First-principles data

With r²SCAN+rVV10, we obtain for BaSrAuN (Cmcm, No. 63) a total spin moment of 0.00 μB/formula unit.

Calculations on Ag3AmF8 (C2/m) with DFT-r2SCAN yield a magnetic moment of 0.00 μB/formula unit.

With DFT-r2SCAN, we obtain for Bi16CuZr15O56 (P1) (remark: the magnetic order is undecided) a total spin moment of 1.00 μB/formula unit.

Calculations on As₂Te₂Se (R3̄m, No. 166) with HSE06+D3 yield a M_tot of 0.00 μB per formula unit.

Calculations on CsRbNiI₅ (Imm2, No. 44) with DFT-PBEsol (remark: another spin order may be lower) yield a net moment per formula unit of 0.94 μB.

Calculations on ScPdSn (P6̄2c, No. 190) with DFT-r2SCAN yield a magnetic moment of 0.00 μB/formula unit.

Calculations on VSnS₃Te (P3m1, No. 156) with rVV10 (remark: doubtful: it relaxed to a cell whose proportions differ from the given one's by over 8%; another spin order may be lower) yield a net moment of 1.16 μB/formula unit.

With SCAN, we obtain for Ba2LaFe3O9 (P-3m1) (remark: other calculations of this phase find no net moment) a net moment of 11.78 μB/formula unit.